{"compound": "1L-arsenene in contact with AuIn2(111)", "method": "r2SCAN+rVV10 with HSE06 band edges", "remark": "this method failed a lab check: a barrier's change between two contacts, against spectra", "electron injection barrier [eV]": 0.689, "hole injection barrier [eV]": 1.42}
{"compound": "CoSi2(110) (Fm-3m)/BiGaO3(001) (Pcca)", "method": "r2SCAN+rVV10 with HSE06 band edges", "remark": "this method failed a lab check: a barrier's change between two metals on one substrate", "electron injection barrier [eV]": 0.81, "hole injection barrier [eV]": 2.13}